DFT results

GdNpO4 [P4/mmm], 155Gd Mössbauer spectrum by DFT-r2SCAN → Gd Mössbauer isomer shift with respect to a source in SmPd$_{3}$ 0.55 mm/s, Gd quadrupole interaction eQV_zz -2.17 mm/s, principal EFG component V$_{zz}$ at the Gd site -4.93 ×10²¹ V/m², EFG asymmetry (Gd) 0.00